When monoclinic BaIBr2 in C2/m, no. 12 is calculated with HSE06 hybrid DFT, the calculated least direct gap is 2.96 eV. We ran r2SCAN meta-GGA on BaMgCo2O6 in P-1 and found that its calculated least direct gap is 0.53 eV. We ran HSE06 hybrid DFT on orthorhombic Li2Si2O5 in Ccc2, no. 37 and found that its calculated least direct gap is 7.24 eV. When rhombohedral IrTe6Br3 in R-3c, no. 167 is calculated with r²SCAN+D4, the calculated least direct gap is 1.44 eV. When orthorhombic CuZn2AlTe4 in Pmn21, no. 31 is calculated with HSE06 hybrid DFT, the calculated least direct gap is 2.24 eV. We ran HSE06 hybrid DFT on GaSnO(BO3) in Pmc21 and found that its calculated least direct gap is 3.83 eV. We ran r²SCANh on rhombohedral SrCdO2 in R-3m, no. 166 and found that its calculated least direct gap is 3.56 eV, its density is 6.53 g/cm³ and its energy above competing phases is 23 meV/atom. We ran r²SCAN+U+rVV10 on VBr2 in P-3m1 and found that its calculated least direct gap is 3.01 eV. When trigonal BiCl3 in P-3, no. 147 is calculated with r²SCAN+D4, the calculated least direct gap is 4.13 eV. We ran PBE0 on rhombohedral HeSiO2 in R32, no. 155 and found that its calculated least direct gap is 9.57 eV, its density is 2.12 g/cm³ and its energy above competing phases is 17 meV/atom. We ran HSE06 hybrid DFT on orthorhombic RbLu2F7 in Pmmn, no. 59 and found that its calculated least direct gap is 9.20 eV. When orthorhombic KInBr4 in Pnna, no. 52 is calculated with HSE06 hybrid DFT, the calculated least direct gap is 4.10 eV. We ran HSE06 hybrid DFT on rhombohedral AuSiSb in R3m, no. 160 and found that its calculated least direct gap is 2.31 eV. We ran HSE06 hybrid DFT on cubic Rb2LiAlF6 in Fm-3m, no. 225 and found that its calculated least direct gap is 9.95 eV. When hexagonal Ag3NiTeF3 in P6322, no. 182 is calculated with DFT (PBE), the calculated least direct gap is 0.64 eV. When Sr2MgO2Cl2 in I4/mmm is calculated with HSE06 hybrid DFT, the calculated least direct gap is 5.59 eV.